Calculated properties

Calculations on conduction electrons in PrBi2O4Cl (space group #123) with hybrid DFT (HSE06) yield a Seebeck coefficient at 900 K (doping 1e+18 per cm³) of -492 μV/K, a Seebeck coefficient at 900 K (doping 1e+19 per cm³) of -296 μV/K and a Seebeck coefficient at 900 K (doping 1e+20 per cm³) of -125 μV/K.

Calculations on electrons in Sr2LaGaO5 (space group Fmmm) with r2SCAN+SOC yield a Seebeck coefficient at 900 K (doping 1e+18 per cm³) of -743 μV/K, a Seebeck coefficient at 900 K (doping 1e+19 per cm³) of -544 μV/K, a Seebeck coefficient at 900 K (doping 1e+20 per cm³) of -346 μV/K and a Seebeck coefficient at 900 K (doping 1e+21 per cm³) of -146 μV/K.

Calculations on valence-band holes in CaSnS2F (space group #129) with r2SCAN+SOC (remark: The undoped crystal's own electrons and holes change the coefficient by 10 μV/K or more up to 10²¹ per cm³ at 300 K, up to 10²¹ at 600 K and up to 10²¹ at 900 K, and the second set's often at heavier doping and lower temperature too. Those values, of which some even have their sign reversed, hang on the overlap, and on giving electrons and holes the same relaxation time. r2SCAN can close a real gap) yield a Seebeck coefficient at 900 K (doping 1e+18 per cm³) of -8 μV/K, a Seebeck coefficient at 900 K (doping 1e+19 per cm³) of -8 μV/K, a Seebeck coefficient at 900 K (doping 1e+20 per cm³) of -9 μV/K and a Seebeck coefficient at 900 K (doping 1e+21 per cm³) of -12 μV/K.

With HSE06+SOC, we obtain for conduction electrons in chalcopyrite AgAlS2 a Seebeck coefficient at 900 K (doping 1e+18 per cm³) of -456 μV/K, a Seebeck coefficient at 900 K (doping 1e+19 per cm³) of -262 μV/K and a Seebeck coefficient at 900 K (doping 1e+20 per cm³) of -101 μV/K.